DFT results

Formula; Space group; Theory; Result
rhombohedral BaTiO₃; R3m; rSCAN; volume of the unit cell (hexagonal axes, 15 atoms) 196.3 Å³
tetragonal AlB₃N₄; P4̄m2; PET-OMAD-S (machine-learned potential); "cell volume 55.18 Å³; number of formula units Z 1"
monoclinic ordered ZrSi₁.₅Ge₀.₅; Pm; MACE-MPA-0 (machine-learned potential); "unit cell volume (6 atoms) 101.9 Å³; volume per atom 16.98 Å³"
Pd3B; Pnma; r²SCAN; cell volume V (16 atoms) 203.4 Å³
rhombohedral Bi₃O₄F; R3̄m; r²SCAN; "volume of the conventional unit cell (hexagonal axes) 377.3 Å³; number of atoms in the cell 24; volume per atom 15.72 Å³"
monoclinic Bi₂O₃; -; r2SCAN+rVV10; "unit-cell volume 325.2 Å³; number of formula units Z 4"
KCaBrI2; P21/m; r²SCAN; unit cell volume (Z = 2) 418.7 Å³
orthorhombic W₂NbVTe₈; Imm2; rVV10; "unit cell volume 650.7 Å³; number of formula units Z 2; volume per atom 27.11 Å³"